First-principles data

Ca2TiVN4 [R-3m] was studied in DFT-r2SCAN, where its conventional cell volume (hexagonal axes, Z = 3) equals 268.8 Å³.